DFT results

r2SCAN+rVV10 with HSE06 band edges gives fcc Ni(111) on top of hexagonal InGaO3(0001) (remark: this method failed a lab check: a barrier's change between two metals on one substrate) an electron Schottky barrier of 1.10 eV and a hole Schottky barrier of 2.20 eV. r²SCAN predicts that Ti3Ni4Al2 (#164) has a C11 of 283 GPa, a C12 of 115 GPa, a C13 of 96.0 GPa, a C33 of 305 GPa, a C44 of 38.1 GPa and a C14 of -28.8 GPa.